{"formula": "Mo(110) deposited on TaN(001) (rock salt type)", "xc": "r²SCAN+rVV10", "interfacial work of separation [J/m2]": 3.75, "min(W_sep, 2γ_metal) [J/m2]": 3.75, "wetting angle [deg]": 83.5, "interfacial spacing d [Å]": 2.10}
{"formula": "tetragonal HfFeIr2Co2AlGa", "sg": "P-4m2", "case": "1 + 1 superlattice", "xc": "DFT-HSE06", "magnetic moment [Bohr magnetons per atom]": 0.75}
{"formula": "rhombohedral ScGa2Al2N5", "sg": "R3m", "xc": "DFT-HSE06", "V/N [Å³ per atom]": 11.6}
{"formula": "tetragonal HfNbSn", "sg": "I4/mmm", "xc": "N12", "lowest optical phonon frequency at Γ (imaginary shown as negative) [cm⁻¹]": 73.98}
{"formula": "rhombohedral KNbO3", "sg": "R-3", "observed": "KNbO3 (Amm2): refractive index 2.2 (single crystal, at 633 nm); KNbO3 (orthorhombic, Amm2): size of the birefringence 0.1323 (single crystal, at 1064 nm)", "xc": "r²SCANh, of the electrons alone, at long wavelengths", "n_max − n_min": 0.297, "refractive index n": 1.860}
{"formula": "tetragonal Ti10CoAs5", "sg": "I422", "xc": "r²SCAN+DMFT at 600 K with a fixed double counting", "DMFT magnetic-ion character of the band-edge states (lesser of the two edge values, 0 if there is no gap or a broad band defines it) [%]": 0.00}
{"formula": "rhombohedral BaTiO3", "sg": "R3m", "case": "holes", "xc": "r²SCAN + SOC", "maximum S²σ/τ at room temperature [×10¹⁰ W/(m K² s)]": 37, "maximum S²σ/τ at 600 K [×10¹⁰ W/(m K² s)]": 67, "maximum S²σ/τ at 900 K [×10¹⁰ W/(m K² s)]": 88}
{"formula": "tetragonal CuAu6Ga", "sg": "I4/mmm", "xc": "DFT-r2SCAN", "shear modulus of elasticity [GPa]": 21.5, "modulus of elasticity [GPa]": 61.6, "Poisson coefficient": 0.43, "ρ_calc [g cm⁻³]": 16.6, "hydrostatic bulk modulus [GPa]": 147, "universal anisotropic index": 0.87}
{"formula": "merenskyite (PdTe2)", "case": "-3% biaxial strain in the (10-10) plane", "observed": "unstrained PdTe2 (Cd(OH)2 type, P-3m1): a = 4.037, c = 5.126 Å (293 K, X-ray powder diffraction); unstrained PdTe2 (CdI2 type, P-3m1): density 8.29 g/cm³ (polycrystal)", "xc": "DFT-r2SCAN", "unit-cell parameter c [Å]": 5.101, "ρ_calc [g cm⁻³]": 8.257, "nearest-neighbor distance averaged over all atoms [Å]": 2.697, "distance from palladium to the closest atom in its first coordination shell [Å]": 2.697, "maximum first-shell bond length around palladium [Å]": 2.725, "(10-10) out-of-plane strain [%]": 2.672}
{"formula": "orthorhombic Ti2FeSn3", "sg": "Cmmm", "xc": "DFT-PBEsol", "remark": "not the ground state", "lowest optical phonon frequency at Γ (imaginary shown as negative) [cm⁻¹]": 63.92}
{"formula": "orthorhombic Ba3Sn2O7", "sg": "Cmmm", "xc": "r²SCAN+rVV10", "average Bader charge of Ba [e]": 1.56, "average Bader charge of Sn [e]": 2.55, "average Bader charge of O [e]": -1.40}
{"formula": "hexagonal MnGeN2", "sg": "P63/mmc", "xc": "HISS", "remark": "without LO-TO splitting", "top zone-centre optical mode [cm⁻¹]": 840}
{"formula": "trigonal IrNi3Ag6Al2", "sg": "P3m1", "xc": "r²SCAN+rVV10", "V/N [Å³ per atom]": 14.6}
{"formula": "Sr4Au9Al13", "sg": "P-6m2", "xc": "DFT-r2SCAN", "C_abs/V of a small sphere in water (400–700 nm) [μm²/μm³]": 22, "C_abs/V of a small sphere in water (700–1350 nm) [μm²/μm³]": 4.1}
{"formula": "Zr6MnPb2", "sg": "P-62m", "xc": "DFT-r2SCAN", "ΔH_f [eV/atom]": -0.22}
{"formula": "monoclinic Rb2CeTbSe4", "sg": "P2/m", "xc": "r²SCAN+rVV10", "effective mass of electrons [m_0]": 1.70}
{"formula": "monoclinic CoSeCl", "sg": "P21/m", "xc": "r²SCAN+rVV10", "formation energy relative to the convex hull [meV atom⁻¹]": 71, "cohesive energy [eV/atom]": 3.65, "ρ_calc [g cm⁻³]": 5.06}
{"formula": "Li2SrMnCl6", "sg": "R3", "xc": "r²SCAN+U", "ΔH_f [eV/atom]": -2.12}
{"formula": "monoclinic Y6BiTe5", "sg": "C2/m", "xc": "r²SCAN+rVV10", "imaginary part of the interband dielectric function at 0.5 eV": 10, "imaginary part of the interband dielectric function at 0.75 eV": 3.3, "imaginary part of the interband dielectric function at 1 eV": 2.2, "imaginary part of the interband dielectric function at 1.25 eV": 1.9, "imaginary part of the interband dielectric function at 1.5 eV": 1.9, "imaginary part of the interband dielectric function at 2 eV": 2.5}
{"formula": "La2Ni4Ge3Sb", "sg": "P4mm", "xc": "DFT-r2SCAN", "number of electrons in occupied 4s states per Ge atom": 1.4, "mean energy of the filled germanium 4s states measured from the Fermi level [eV]": -8.98, "number of electrons in occupied 4p states per Ge atom": 3.0, "mean energy of the filled germanium 4p states measured from the Fermi level [eV]": -3.21, "number of electrons in occupied 5s states per Sb atom": 1.5, "mean energy of the filled antimony 5s states measured from the Fermi level [eV]": -10.16}
{"formula": "KNbO3/PbZr0.75Ti0.25O3 on YLuO3(001)", "xc": "a dielectric-dependent hybrid + SOC", "VBO (KNbO3 relative to PbZr0.75Ti0.25O3) [eV]": -0.690, "calculated band gap of KNbO3 [eV]": 2.754, "calculated band gap of PbZr0.75Ti0.25O3 [eV]": 3.172}
{"formula": "orthorhombic LiLa2HO3", "sg": "Immm", "xc": "DFT-r2SCAN", "Li RMS displacement per axis at 0 K [Å]": 0.087, "La RMS displacement per axis at 0 K [Å]": 0.033, "O RMS displacement per axis at 0 K [Å]": 0.062, "H RMS displacement per axis at 0 K [Å]": 0.135}
{"formula": "monoclinic Ba3Mg7Ge4", "sg": "C2/m", "xc": "DFT-r2SCAN", "density of states at the Fermi energy [per eV per atom]": 0.32}
{"formula": "orthorhombic AgCuRuO4", "sg": "Imma", "xc": "r²SCAN+U", "average Bader charge of Ag [e]": 0.78, "average Bader charge of Cu [e]": 1.17, "average Bader charge of Ru [e]": 2.05, "average Bader charge of O [e]": -1.00}
{"formula": "hexagonal V2MoSe6", "sg": "P-6m2", "case": "-1% uniaxial strain along [11-20]", "xc": "r²SCAN+rVV10", "highest spin magnetic moment among all atomic sites [Bohr magnetons]": 1.119, "E_strain [meV atom⁻¹]": 0.976, "uniaxial stress σ (positive in tension) [GPa]": -1.429}
{"formula": "trigonal SrSn2Te3", "sg": "P-3m1", "xc": "DFT-r2SCAN", "effective mass of electrons [m_0]": 0.19}
{"formula": "C14H13CoNO7", "sg": "P-1", "xc": "r²SCAN+rVV10 shifted to the HSE06 gap", "refractive index n at 35° from [100] (λ = 589 nm)": 1.66, "RI at 589 nm (42° from the c axis)": 1.79, "RI at 589 nm (vibration direction 50° from b)": 1.88}
{"formula": "Ba2SrHf3O9", "sg": "Cmmm", "xc": "WC", "calculated energy band gap [eV]": 3.68}
{"formula": "tetragonal Sr2Ni3PtSn4", "sg": "P-4m2", "xc": "DFT-r2SCAN", "V/N [Å³ per atom]": 21.3}
{"formula": "orthorhombic RbMnAuS2", "sg": "Cmme", "xc": "r²SCAN+rVV10", "magnetic moment [Bohr magnetons per atom]": 0.00}
{"formula": "cubic Cu3NbSe4(110)/tetragonal InGaSb2(100) [zincblende (110)] interface", "xc": "r²SCAN+rVV10", "shortest nearest-neighbour distance across the interface [Å]": 2.47}
{"formula": "monoclinic SnSi3", "sg": "Cm", "case": "+3% biaxial strain in the (001) plane", "xc": "DFT (LDA)", "V/N [Å³ per atom]": 23.4}